1. tetragonal La4PSe3 in I4/mmm: r2SCAN meta-GGA cell volume V (16 atoms) 452.8 Å³, volume per atom 28.30 Å³
2. tetragonal Cs2LiPdCl6 in P4/mmm: r2SCAN+rVV10 cell volume V (Z = 2) 515.8 Å³